Simulation summary

Calculations on HgReO3 (Pm-3m) with DFT (r2SCAN) yield a unit cell volume (5 atoms) of 59.93 Å³. With r2SCAN+U, we obtain for CsCrBr2Cl (Cc) a unit cell volume (40 atoms) of 1242 Å³. With DFT (PBEsol), we obtain for cobalt diselenide (CoSe2) (C2/m) a unit cell volume of 297.3 Å³, a number of atoms in the cell of 18 and a volume per atom of 16.51 Å³. Calculations on VTe2 (Pa-3) with r2SCAN+rVV10 yield a unit cell volume (Z = 4) of 307.8 Å³. With rev-vdW-DF2, we obtain for Lu2SbSe2I5 (Pm) a unit cell volume of 385.9 Å³ and a number of atoms in the cell of 10. Calculations on platinum disulfide (PtS2) (P6_3mc) with DFT-LDA yield a unit cell volume (Z = 2) of 107.1 Å³. With hybrid DFT (HSE06), we obtain for Na2GaRhSe4 (P2/m) a unit cell volume of 352.2 Å³ and a number of formula units Z of 2. Calculations on double perovskite Ba2ScOsO6 with DFT (r2SCAN) yield a unit cell volume of 542.8 Å³, a number of atoms in the cell of 40 and a volume per atom of 13.57 Å³. With BEEF-vdW, we obtain for NiAu (Pm-3m) a unit cell volume (Z = 1) of 29.41 Å³. With DFT (r2SCAN), we obtain for Y3Ni2Rh7 (R-3m) a unit cell volume (hexagonal axes, 36 atoms) of 592.6 Å³. With r2SCAN+rVV10, we obtain for KPt2Sn2 (P4/nmm) a unit cell volume of 232.0 Å³ and a number of formula units Z of 2. With DFT-LDA, we obtain for TiMoSi3C5 (P3m1) a unit cell volume of 111.4 Å³ and a number of formula units Z of 1.